Formula, Symmetry, Functional, Result, experiment
Rb2Pa(PO4)2, P-3, HSE06, maximum magnitude of the atomic-sphere moment μ(Pa) 0.81 μ_B, -
NaMgMnCl6, C2/c, HSE06, maximum magnitude of the atomic-sphere moment μ(Mn) 3.77 μ_B, -
Mg6NiCrO8, P4/mmm, HSE06, maximum magnitude of the atomic-sphere moment μ(Cr) 3.14 μ_B; maximum magnitude of the atomic-sphere moment μ(Ni) 1.64 μ_B, -
MgV4O10, Pmm2, HSE06, maximum magnitude of the atomic-sphere moment μ(V) 0.71 μ_B, -
RbSrTiBr6, Cc, HSE06, maximum magnitude of the atomic-sphere moment μ(Ti) 0.87 μ_B, -
InCrCl3, Pm-3m, HSE06, maximum magnitude of the atomic-sphere moment μ(Cr) 3.57 μ_B, -
Mn6(P3O10)(P2O7)2, P21/m, HSE06, maximum magnitude of the atomic-sphere moment μ(Mn) 4.20 μ_B, -
Cs2AgPdO4, Amm2, HSE06, maximum magnitude of the atomic-sphere moment μ(Pd) 0.43 μ_B; maximum magnitude of the atomic-sphere moment μ(O) 0.25 μ_B, -
AgMgCrCl6, P-31c, HSE06, maximum magnitude of the atomic-sphere moment μ(Cr) 2.78 μ_B, -
Fe4Ta2O9, Cc, HSE06, maximum magnitude of the atomic-sphere moment μ(Fe) 3.44 μ_B, -
CuMn2(PO4)3, P-1, HSE06, maximum magnitude of the atomic-sphere moment μ(Mn) 3.29 μ_B; maximum magnitude of the atomic-sphere moment μ(Cu) 0.81 μ_B, -
FeAlTeO6, P-31c, HSE06, maximum magnitude of the atomic-sphere moment μ(Fe) 4.15 μ_B, -
CsPtS2, Cmcm, HSE06, maximum magnitude of the atomic-sphere moment μ(Pt) 0.27 μ_B; maximum magnitude of the atomic-sphere moment μ(S) 0.21 μ_B, -
SrPd2F11, I4/mcm, HSE06, maximum magnitude of the atomic-sphere moment μ(Pd) 0.20 μ_B; maximum magnitude of the atomic-sphere moment μ(F) 0.11 μ_B, -
SnV2Br6, C2/m, HSE06, maximum magnitude of the atomic-sphere moment μ(V) 2.60 μ_B, -
RbBiCoCl6, C2, HSE06, maximum magnitude of the atomic-sphere moment μ(Co) 2.70 μ_B, -
Co2AsP, Pmc21, HSE06, maximum magnitude of the atomic-sphere moment μ(Co) 0.64 μ_B, -
BiMnGaO5, Pbam, HSE06, maximum magnitude of the atomic-sphere moment μ(Mn) 2.62 μ_B, -
Rb3Mn2Br7, I4/mmm, HSE06, maximum magnitude of the atomic-sphere moment μ(Mn) 4.50 μ_B, -
TlNiTcF6, Imma, HSE06, maximum magnitude of the atomic-sphere moment μ(Ni) 1.75 μ_B; maximum magnitude of the atomic-sphere moment μ(Tc) 1.24 μ_B, -
Mg14FeVO16, Pmmm, HSE06, maximum magnitude of the atomic-sphere moment μ(Fe) 3.41 μ_B; maximum magnitude of the atomic-sphere moment μ(V) 2.19 μ_B, -
Ba2CaMnFe2F14, C2/c, HSE06, maximum magnitude of the atomic-sphere moment μ(Mn) 4.18 μ_B; maximum magnitude of the atomic-sphere moment μ(Fe) 4.09 μ_B; maximum magnitude of the atomic-sphere moment μ(F) 0.11 μ_B, -
inverse spinel nickel gallate, Imma, HSE06, maximum magnitude of the atomic-sphere moment μ(Ni) 1.70 μ_B, -
Ce5N4F, C2/m, HSE06, maximum magnitude of the atomic-sphere moment μ(Ce) 0.92 μ_B, -
Co3SnO8, P63mc, HSE06, maximum magnitude of the atomic-sphere moment μ(Co) 0.96 μ_B; maximum magnitude of the atomic-sphere moment μ(O) 0.15 μ_B, -
orthorhombic La2CoO4, Cmce, HSE06, maximum magnitude of the atomic-sphere moment μ(Co) 2.51 μ_B, ordered moment 2.9 μB (for Co)
Sr2CaTaO6, C2/m, HSE06, maximum magnitude of the atomic-sphere moment μ(O) 0.26 μ_B, -
Ti4VO8, P1, HSE06, maximum magnitude of the atomic-sphere moment μ(V) 1.90 μ_B; maximum magnitude of the atomic-sphere moment μ(Ti) 0.72 μ_B, -
CeBiOSe2, P4/nmm, HSE06, maximum magnitude of the atomic-sphere moment μ(Ce) 0.93 μ_B, -
Tl2MnSnI6, R3, HSE06, maximum magnitude of the atomic-sphere moment μ(Mn) 4.60 μ_B, -
MgMn(SeO4)2, I-4m2, HSE06, maximum magnitude of the atomic-sphere moment μ(Mn) 4.34 μ_B, -
RbK2PtO4, I-4m2, HSE06, maximum magnitude of the atomic-sphere moment μ(Pt) 0.90 μ_B; maximum magnitude of the atomic-sphere moment μ(O) 0.40 μ_B, -